DFT results

Compound & Symmetry & Method & Unit cell volume [Å³] & Number of atoms in the cell \\
\hline
BaLi2Si & No. 59 & MACE-MPA-0 (machine-learned potential) & 199.3 & 8 \\